[GGA-PBE] CrWSb2 (space group P-6m2) (remark: not the ground state): conventional cell volume = 78.69 Å³, number of atoms in the cell = 4, volume per atom = 19.67 Å³
[MACE-MPA-0 (machine-learned potential)] Sn4Ag3Au2Ni3 (space group P2/m) (remark: doubtful: it relaxed to a cell whose proportions differ from the given one's by over 8%): conventional cell volume (Z = 1) = 214.2 Å³, volume per atom = 17.85 Å³
[r²SCAN] InLaS3 (space group Pnma): conventional cell volume = 472.2 Å³, number of atoms in the cell = 20
[GGA-PBEsol] Ga3NiRh2Zr3 (space group P-62m): conventional cell volume = 145.1 Å³, number of formula units Z = 1
[PET-OMat-S (machine-learned potential)] W3V2Ta (space group Cmmm): conventional cell volume (Z = 2) = 187.1 Å³, volume per atom = 15.59 Å³
[MACE-MPA-0 (machine-learned potential)] Zn2HgMgO4 (space group P3m1): conventional cell volume = 109.3 Å³, number of formula units Z = 1
[HSE] TiMn3CaSr3O12 (space group Pma2): conventional cell volume (40 atoms) = 436.4 Å³, volume per atom = 10.91 Å³
[r²SCAN] Pd2Ni (space group C2221): conventional cell volume = 331.2 Å³, number of atoms in the cell = 24, volume per atom = 13.80 Å³